First-principles data

CKNSe (space group Pbcm, no. 57) / r2SCAN+rVV10 / ρ 2.75 g/cm3 / decomposition energy (negative if stable) 148 meV/atom / E_coh 4.45 eV per atom; vs observed: CKNSe (P21/c): density 2.347 g/cm³
Ba₂F₆Mg (space group P6₃mc, no. 186) / r2SCAN / ρ 5.25 g/cm3 / decomposition energy (negative if stable) 26 meV/atom / E_coh 5.28 eV per atom
MgNbVB6 (space group P-6m2) / r2SCAN / ρ 4.93 g/cm3 / E_coh 6.13 eV per atom / D(EF) 0.22 per eV per atom
Cu₂KSe₄V (space group Ama2, no. 40) / r2SCAN+rVV10 / ρ 4.62 g/cm3 / decomposition energy (negative if stable) -3 meV/atom / E_coh 3.92 eV per atom
AlAsO3 (space group R-3) / r2SCAN+rVV10 / ρ 4.04 g/cm3 / decomposition energy (negative if stable) 0 meV/atom / E_coh 5.41 eV per atom
Au₆Co₈Sn₁₃Zr₁₃ (space group R3, no. 146) / r2SCAN / ρ 9.03 g/cm3 / decomposition energy (negative if stable) 19 meV/atom / E_coh 4.95 eV per atom
Cl₃CuNi (space group R3̄c, no. 167) / r2SCAN / ρ 4.13 g/cm3 / decomposition energy (negative if stable) 73 meV/atom / E_coh 3.30 eV per atom
AlSc₂ (space group I4/mcm, no. 140) / r2SCAN / ρ 2.85 g/cm3 / decomposition energy (negative if stable) 117 meV/atom / E_coh 4.14 eV per atom / D(EF) 1.01 per eV per atom
Mn2RhAu2 (space group I4/mmm) / r2SCAN / ρ 12.80 g/cm3 / E_coh 4.10 eV per atom / D(EF) 0.30 per eV per atom
NiO₃Sr (space group C2/m, no. 12) / r2SCAN+U / ρ 5.40 g/cm3 / decomposition energy (negative if stable) 12 meV/atom
MnO₅V₄ (space group P1̄, no. 2) / r2SCAN+U / ρ 5.51 g/cm3 / decomposition energy (negative if stable) 32 meV/atom
O₄PTl (space group I4̄, no. 82) / r2SCAN / ρ 5.08 g/cm3 / E_coh 4.48 eV per atom